r2SCAN meta-GGA run on α-RuP4 (P21/c) finished: electron density-of-states effective mass = 3.07 m_e, minimum directional electron effective mass = 0.50 m_e, maximum directional electron effective mass = 2.52 m_e, energy of the next band above the CBM at the same k-point, relative to the CBM = 1.25 eV, m*_DOS,h = 1.65 m_e, smallest principal effective mass of holes = 0.41 m_e
r2SCAN+U run on Na3CrF6 (P-31c) finished: formation energy per atom = -3.07 eV/atom